DFT results

LaCuSn3 (#65) by r²SCAN => volume of the conventional unit cell (Z = 4) 507.4 Å³, volume per atom 25.37 Å³
KCu4AsS4 (P21) by r2SCANh => unit cell volume (20 atoms) 389.4 Å³
tetragonal magnesium fluoride by WC => unit-cell volume 66.86 Å³, number of formula units Z 2
KBi2CuS4 (#36) by r2SCANh => cell volume V (Z = 4) 798.7 Å³
GaAl2P3 (P3m1) by GFN1-xTB (tight binding) => unit cell volume 130.6 Å³, number of formula units Z 1
Ti4TaNb (#2) by r²SCAN => unit cell volume 209.5 Å³, number of formula units Z 2, volume per atom 17.46 Å³
Ca2HfTaSb4 (#10) by HSEsol => conventional cell volume 208.5 Å³, number of atoms in the cell 8
YRh3B2 (P6/mmm) by r²SCAN => cell volume V (6 atoms) 78.48 Å³
Ba2In2Bi3 (#12) by r2SCAN+rVV10 => unit cell volume 1046 Å³, number of atoms in the cell 28
Na2Mn2B2O7 (Cc) by PBE+U => cell volume (Z = 4) 651.0 Å³, volume per atom 12.52 Å³
RbLiIBr (R3m) by SevenNet-l3i5+D3(BJ) (machine-learned potential) => unit cell volume (hexagonal axes) 387.1 Å³, number of atoms in the cell 12
CaPdAs (P-6m2) by GGA-PBEsol => unit cell volume 61.68 Å³, number of formula units Z 1, volume per atom 20.56 Å³
AuSO4 (I-4) by r²SCAN => cell volume V (12 atoms) 159.3 Å³
SrRuO3 (Cmcm) by GGA-PBEsol => unit cell volume 237.5 Å³, number of atoms in the cell 20, volume per atom 11.88 Å³
Zr5As2Te4 (#166) by r²SCAN => volume of the unit cell (hexagonal axes) 823.7 Å³, number of formula units Z 3
LiAg3Hg2Si2Se8 (#1) by PET-MAD-S 1.6 (machine-learned potential) => conventional cell volume (Z = 1) 407.3 Å³, volume per atom 25.46 Å³